Calculated properties

## rhombohedral PdCu$_6$Au$_{12}$ (R$\bar{3}$, #148)
r²SCAN results
distance to the convex hull: 24 meV/atom
atomization energy per atom: 3.64 eV per atom
total DOS at the Fermi energy: 0.29 per eV per atom
unrenormalized Sommerfeld coefficient γ$_0$: 12.7 mJ/(mol K²)
calculated density: 15.95 g/cm3
ΔH$_f$ (incl. SOC): -0.049 eV per atom

## rhombohedral Sn$_2$Se$_3$ (R$\bar{3}$m, #166)
r²SCAN+rVV10 results
distance to the convex hull: 27 meV/atom
atomization energy per atom: 3.44 eV per atom
total DOS at the Fermi energy: 0.30 per eV per atom
unrenormalized Sommerfeld coefficient γ$_0$: 3.50 mJ/(mol K²)
calculated density: 6.06 g/cm3
ΔH$_f$ (incl. SOC): -0.424 eV per atom

## monoclinic AgAlSn (P2$_1$/m, #11)
r²SCAN results
distance to the convex hull: 123 meV/atom
atomization energy per atom: 3.15 eV per atom
total DOS at the Fermi energy: 0.34 per eV per atom
unrenormalized Sommerfeld coefficient γ$_0$: 2.40 mJ/(mol K²)
calculated density: 6.92 g/cm3
ΔH$_f$ (incl. SOC): 0.095 eV per atom

## SrCa2Au6 (Immm)
r²SCAN results
distance to the convex hull: 68 meV/atom
atomization energy per atom: 3.65 eV per atom
total DOS at the Fermi energy: 0.29 per eV per atom
unrenormalized Sommerfeld coefficient γ$_0$: 6.21 mJ/(mol K²)
calculated density: 10.51 g/cm3
ΔH$_f$ (incl. SOC): -0.692 eV per atom